- Sb4AlN5 [R3m, #160]: DFT-r2SCAN cell volume V (hexagonal axes) 572.1 Å³, number of formula units Z 3
- cobalt titanium sulfide Co3TiS5 [P-3m1, #164]: r²SCAN+rVV10 cell volume V (72 atoms) 1070 Å³
- Li-Tm-Ni-Sn compound LiTmNiSn [F-43m, #216]: DFT-PBEsol cell volume V 270.7 Å³, number of formula units Z 4, volume per atom 16.92 Å³
- Cu2GaBSe3S [Pm]: PET-MAD-S 1.6 (machine-learned potential) cell volume V 297.9 Å³, number of atoms in the cell 16, volume per atom 18.62 Å³
- 1T-MoS2 [P-3m1, #164]: r²SCAN+rVV10 cell volume V 53.67 Å³, number of formula units Z 1, volume per atom 17.89 Å³
- β-BaZn2P2: PW91 cell volume V (10 atoms) 212.2 Å³
- TaNbC2 [Imm2]: DFT-PBE cell volume V (8 atoms) 92.27 Å³, volume per atom 11.53 Å³
- Na3YbAt6 [C2, #5]: r²SCAN+rVV10 cell volume V 793.6 Å³, number of atoms in the cell 20